DFT results

crystal & symmetry & method & unscreened plasma energy of free electrons [eV] & least unscreened plasma energy over polarisations [eV] & lowest plasmon [eV] & plasmonic quality −ε1/ε2 at 633 nm & sunlight absorbed by an opaque piece [%] & daylight through a 10 nm film [%] \\
\hline
MgAg6Zn12 & R-3m & r2SCAN & 6.07 & 5.33 & 10.55 & 0.41 & 27 & 12 \\